Simulation summary

Compound, Space group, Method, Magnetic moment [μB/formula unit]
Co3Ni, Pmmn, r²SCAN, 5.93